DFT results

We ran diffusion Monte Carlo on cohesion (with LDA's fixed nodes) on BeBa2N2 in #12 and found that its DMC cohesive energy is 4.15 eV/atom.